Computed values

Compound  Space group  Case  Method  Lowest Γ-point phonon frequency excluding acoustic modes (imaginary reported as negative) [cm⁻¹]
AgBa₂Cd₃Ge₄  C222, orthorhombic  -  PET-MAD-S 1.6 (machine-learned potential)  30.58
Ge₂MnSe₄  R3̄m, rhombohedral  at a pressure of 3 GPa  r2SCAN+rVV10  45.52